First-principles data

Task: estimate the DFT-HSE06 result for CsLaSn4S10 (P-1).
Answer: theoretical band gap Eg 2.18 eV

Task: estimate the r²SCAN+rVV10 with HSE06 band edges result for a TiSi2(111) (Fddd) contact to SnO2(110) (remark: this method failed a lab check: a barrier's change between two metals on one substrate).
Answer: electron barrier height -0.253 eV and hole barrier height 3.11 eV

Task: estimate the DFT-HSE06 result for Ti8Mo2NiPt (I4/mmm) (-0.75% biaxial strain in the (100) plane).
Answer: theoretical band gap Eg 0.00 eV

Task: estimate the DFT-r2SCAN result for WMo2 (P-3m1).
Answer: average Bader volume per W atom 16.8 Å3 and average Bader volume per Mo atom 15.2 Å3

Q: What does r²SCAN with HSE06 band edges give for an aluminum-on-silicon substitution (Al_Si) in orthorhombic Cu8SiSe6 (in the growth that favours it most) (remark: By its imaginary polar vibration the perfect crystal would distort at 0 K, and these numbers are for the undistorted form)?
A: The formation energy (EF = Eg/2) is 0.26 eV.

Task: estimate the DFT-HSE06 result for EuCaMgPAs (Cmc21).
Answer: largest single-site spin moment (m_max) 6.710 μB

Task: estimate the r²SCAN+rVV10 result for tetragonal YSi2(001) deposited on FeNi3(100).
Answer: W_sep 4.09 J/m^2, minimum atom–atom distance between film and substrate 2.15 Å and Φ(YSi2) − Φ(FeNi3) -0.349 eV

Task: estimate the DFT-r2SCAN result for Li4Be3(PO4)3Br (P-43n) (at 600 K).
Answer: median mean free path (MFP) of heat-conducting phonons 52 nm, median group speed of heat-conducting phonon modes 3.5 km s⁻¹ and median lifetime of heat-carrying phonons 9.4 ps

Task: estimate the DFT-r2SCAN result for Nb2Co (I4/mcm).
Answer: Nb 4d PDOS at EF (states/eV/Nb atom) 0.81 and Co 3d PDOS at EF (states/eV/Co atom) 0.52

Task: estimate the DFT-r2SCAN result for CaLaIrGa (Amm2).
Answer: elastic constant C44 29.5 GPa, elastic constant C55 28.1 GPa and elastic constant C66 33.0 GPa

Q: What does DFT-r2SCAN give for NdGeBO5 (P2_1/c)?
A: The εs is 9.8.

Task: estimate the DFT-HSE06 result for the (100) face of TaMo (C2/m) (11.9 Å film).
Answer: theoretical band gap Eg 0.00 eV

Q: What does DFT-r2SCAN give for Na2MnInSe4 (P2/m)?
A: The mean Bader charge on sodium atoms is 0.85 e, the mean Bader charge on manganese atoms is 1.23 e, the mean Bader charge on indium atoms is 1.28 e and the mean Bader charge on selenium atoms is -1.05 e.

Q: What does MS2 give for MnP-type IrSi (Pnma)?
A: The net magnetic moment μ is 0.00 Bohr magnetons per atom.

Q: What does DFT-HSE06 give for ZnNi2SbO6 (R3)?
A: The largest unsigned sphere-projected magnetic moment among nickel sites is 1.68 μB and the largest unsigned sphere-projected magnetic moment among oxygen sites is 0.11 μB.

Q: What does DFT-r2SCAN give for Fr2KAgF6 (Fm-3m)?
A: The formation energy is -2.34 eV atom⁻¹.

Task: estimate the DFT-r2SCAN result for LaMg2Zn3 (P6/mmm).
Answer: bulk modulus B 57 GPa

Task: estimate the DFT (LDA) result for CaK2Se2 (P-3m1).
Answer: theoretical minimum direct band gap 2.310 eV

Task: estimate the DFT-r2SCAN result for CaYPdPt (Amm2).
Answer: volume per atom 22.5 Å3/atom

Task: estimate the DFT-r2SCAN result for Zr2Ru3Sb2 (R3m) (remark: signs depend on the cell's orientation).
Answer: ionic contribution to the Pockels coefficient r33 -1.02 pm/V, ionic contribution to the Pockels coefficient r51 0.58 pm/V, ionic contribution to the Pockels coefficient r22 0.44 pm/V and ionic contribution to the Pockels coefficient r13 0.30 pm/V

Q: What does DD-r²SCANH give for LiYTe2 (P3m1)?
A: The theoretical band gap Eg is 2.40 eV.

Q: What does r²SCAN+rVV10 give for glassy Al0.55Si0.45O1.72 (remark: a learned potential made the glass; this method failed its lab check; its conductivities tend to be low)?
A: The AF thermal conductivity at room temperature is 1.06 W m-1 K-1 and the thermal diffusivity a (T = 300 K) is 0.526 mm²/s.

Task: estimate the DFT-PBEsol result for Zn3CdO2S2 (C2) (remark: doubtful).
Answer: εs 11.2

Q: What does GW (G0W0@r²SCAN) give for Zr2Se5S (Pm) (start: r²SCAN)?
A: The theoretical band gap Eg is 1.48 eV.

Q: What does r²SCAN+rVV10 give for Be2(BO3)(OH)·H2O (P1) (at 300 K)?
A: The frequency ω at which the normalized cumulative κL reaches 50% is 120 cm^-1 and the frequency ω at which the normalized cumulative κL reaches 90% is 488 cm^-1.

Task: estimate the r²SCAN+rVV10 result for RbLi2TeCl (I4mm).
Answer: volume per atom 27.1 Å3/atom

Task: estimate the r²SCAN+rVV10 result for Tl2Cu2GeTe4 (Fmm2).
Answer: main component Vzz of the EFG tensor at Ge 0.74 ×10²¹ V/m², germanium electric field gradient (EFG) asymmetry parameter 0.79, modulus of the germanium nuclear quadrupole coupling e²Qq/h 3.51 MHz and highest Ge NQR frequency 0.554 MHz

Task: estimate the DFT-HSE06 result for ZnMn3O7·3H2O (R-3).
Answer: theoretical band gap Eg 3.65 eV

Q: What does r²SCAN+U give for RaLaNiRuO6 (I-4)?
A: The me* is 7.10 mₑ.

Task: estimate the DFT-r2SCAN result for Li5Tl2 (R-3m).
Answer: ε2^inter(0.5 eV) 60, ε2^inter(0.75 eV) 32, ε2^inter(1 eV) 23, ε2^inter(1.25 eV) 15, ε2^inter(1.5 eV) 11 and ε2^inter(2 eV) 6.7

Task: estimate the DFT-r2SCAN result for Ba3CrS5 (P6_3/mcm).
Answer: bulk modulus B 46 GPa

Q: What does r²SCAN+SOC give for 3R-MoS2 (remark: The undoped crystal's own electrons and holes change the coefficient by 10 μV/K or more up to 10¹⁸ per cm³ at 900 K, and the second set's often at heavier doping and lower temperature too. Those values hang on the gap, and on giving electrons and holes the same relaxation time. r2SCAN usually makes a gap too narrow. HSE06 gives these bands a gap of 1.41 eV)?
A: The thermoelectric power of the undoped crystal at 600 K is -70 μV/K and the thermoelectric power of the undoped crystal at 900 K is -33 μV/K.